Calculated properties

compound & symmetry & case & theory & remark & result \\
\hline
Ag$_4$SrSb$_2$ & R-3m, #166 & - & DFT (r2SCAN) & - & energy of formation -0.36 eV per atom \\
RbNiBr$_3$ (rubidium nickel tribromide) & P6$_3$/mmc, #194 & (11-20) surface, 7.2 Å thick film & r2SCAN+rVV10 & not the ground state & net moment 0.40 μB per atom \\